| Crystal | Symmetry | Functional | Result |
|---|---|---|---|
| cubic Cs2LiTlCl6 | Fm-3m, no. 225 | r2SCAN+rVV10 | principal component of the electric field gradient at the cesium site 0.00 ×10²¹ V/m²; principal component of the electric field gradient at the lithium site 0.00 ×10²¹ V/m²; principal component of the electric field gradient at the thallium site 0.00 ×10²¹ V/m²; principal component of the electric field gradient at the chlorine site 14.5 ×10²¹ V/m²; quadrupole asymmetry parameter for chlorine 0.00; magnitude of e²qQ/h at the Cl site 28.6 MHz |
| tetragonal MnFe2Zn | P4/mmm, no. 123 | r²SCAN | principal component of the electric field gradient at the manganese site -3.88 ×10²¹ V/m²; quadrupole asymmetry parameter for manganese 0.00; magnitude of e²qQ/h at the Mn site 31.0 MHz; highest Mn NQR frequency 9.29 MHz; principal component of the electric field gradient at the iron site 1.03 ×10²¹ V/m²; quadrupole asymmetry parameter for iron 0.00 |